Within DFT-PBE, tetragonal Co$_{2}$Cu (space group I4/mmm, No. 139) (remark: another spin order may be lower) is found to have a net moment of 3.17 μB/formula unit.
Within DFT (LDA), cubic ReCo$_{2}$Ge (space group Fm$\bar{3}$m, No. 225) (remark: another spin order may be lower) is found to have a net moment of 1.66 μB/formula unit.